Simulation summary

1. Mn3VZr2 [P63/mmc, hexagonal]: r2SCAN meta-GGA unscreened Drude ħω_p 2.73 eV, lowest bare plasma energy over all polarisations 2.59 eV, energy of the lowest plasmon mode 9.37 eV, percentage of solar radiation absorbed by an opaque slab 43 %, visible light transmittance of a 10 nm film 21 %, bandwidth of hyperbolic dispersion 0.00 eV
2. CaNiIn2 [Cmcm]: r2SCAN meta-GGA G 34 GPa, Young's modulus 87 GPa
3. Li3TlPa4S12 [Im-3]: r2SCAN meta-GGA E above hull 54 meV/atom, atomisation energy per atom 4.99 eV per atom, mass density 5.23 g/cm³, formation energy with SOC -1.602 eV per atom
4. GaHf4N2Ni [P-6m2, hexagonal]: PET-OMat-S (machine-learned potential) C44 94.25 GPa, Voigt-Reuss-Hill Poisson ratio ν_VRH 0.276, isotropic aggregate VP 4.793 km s⁻¹, polycrystalline transverse sound velocity 2.666 km s⁻¹, Debye temperature from elastic constants 358.6 K
5. AgIn5 [Cmmm, orthorhombic], +1.6% equibiaxial strain in (100), other strain components zero: vdW-DF-cx theoretical E_gap 0.00 eV
6. InSeBr [C2/m]: r2SCAN+rVV10 in-plane effective electron mass m*e,∥ 0.23 m₀, electron DOS mass mde 0.23 m₀, electron effective density of states (Nc) at room temperature 2.7e+18 cm⁻³, CB1–CB2 separation 0.21 eV, effective mass of a hole (m*h) 0.92 m₀, hole effective mass parallel to the layers 2.0 m₀
7. Al3Ni4Ta [R-3m, rhombohedral]: r2SCAN meta-GGA shortest Ni–Al distance 2.50 Å, shortest Ta–Ni distance 2.54 Å
8. C13H17FO3S [P21]: r2SCAN+rVV10 shifted to the HSE06 gap direct absorption onset at α = 1 μm⁻¹ 5.20 eV, theoretical absorption edge offset above Eg 0.12 eV, direct absorption onset at α = 10 μm⁻¹ 5.22 eV, direct-transition absorption coefficient α(589 nm) 0.00 per μm, limiting efficiency of a 0.5-micrometre-thick solar cell based on the direct absorption spectrum 0.0 %
9. AsGeS [Pnna, orthorhombic]: r2SCAN+rVV10 shifted to the HSE06 gap zero-frequency electronic refractive index 2.84, high-frequency dielectric constant 8.07, n(589 nm) 3.14, optical birefringence (λ → ∞) 0.121, optical birefringence at 589 nm 0.133, constringence 6.5
10. CeSi2 [I41/amd]: r2SCAN meta-GGA smallest silicon–silicon separation d_min 2.36 Å, shortest Ce–Si distance 3.13 Å
11. AuMoZr2 [Fm-3m, cubic], biaxially strained by +2% in the (001) plane: PET-OMat-S (machine-learned potential) (remark: without LO-TO splitting) top zone-centre optical mode 198 cm⁻¹
12. CoDyGa [Pnma, orthorhombic]: r2SCAN meta-GGA Curie-Weiss temperature ΘCW (4f moments not included) -351 K